DFT results

ordered Ta1.5Nb0.5O5 (Pm) was studied in PBEsol, where its mean nearest-neighbour (NN) distance of tantalum for a coordination number of 6 equals 1.991 Å and its mean nearest-neighbour (NN) distance of niobium for a coordination number of 6 equals 1.996 Å.